At the GGA-PBEsol level, Al1 Ta4 W3 [Pmmm, orthorhombic] shows a room-temperature resistivity of 18 uOhm cm.

According to r²SCAN, C1 Ga1 Zr3 [Cmcm, orthorhombic] has a room-temperature resistivity of 41 uOhm cm.

At the r²SCAN level, LaPtAl3 [I4mm] shows a room-temperature resistivity of 26 uOhm cm.

According to GGA-PBEsol, Hf2 In1 N1 [R3m, rhombohedral] has a room-temperature resistivity of 23 uOhm cm.